Computed values

ZnCsAs (P6₃/mmc, no. 194); r2SCAN; conventional cell volume: 184.9 Å³; number of formula units Z: 2
Pu (Fddd, no. 70); r2SCAN; conventional cell volume: 138.3 Å³; number of atoms in the cell: 8